Calculated properties

Li2Se3Sn in Cc / r2SCAN+rVV10 / n-type DOS effective mass: 0.37 mₑ / effective DOS Nc (T = 300 K): 5.7e+18 cm^-3 / energy separation between the two lowest conduction bands: 0.60 eV / effective mass of a hole (m*h): 0.99 mₑ / valence band DOS mass: 1.5 mₑ / valence band effective density of states Nv at 300 K: 4.4e+19 cm^-3
AlN, pair made of substitutional Si on the Al site and a N-site vacancy / PBE0 / metastable E(−2/−1) - E_VBM: 5.57 eV / metastable E(−3/−2) - E_VBM: 5.53 eV
PbC10N2H8Br2 in C2/m / r2SCAN+rVV10 / K/μ: 2.49 / vl: 3.16 km s⁻¹ / transverse elastic wave velocity vt: 1.62 km s⁻¹ / Debye velocity: 1.81 km s⁻¹ / Debye temperature: 227 K / κ_min: 0.63 W m⁻¹ K⁻¹
Hf2Sb in I4/mmm / DFT-r2SCAN / unscreened plasma frequency: 3.21 eV / Fermi velocity vF (rms): 4.27 ×10⁵ m/s / resistivity–mean free path product (ρλ): 22.1 ×10⁻¹⁶ Ω m² / minimum plasma frequency: 3.10 eV / maximum plasma frequency: 3.41 eV / resistivity–mean free path product along the best axis: 20.4 ×10⁻¹⁶ Ω m²